Calculated properties

Ni7PdSe8 (P-3m1, trigonal)
functional: DFT (r2SCAN)
volume of the conventional unit cell: 250.2 Å³
number of formula units Z: 1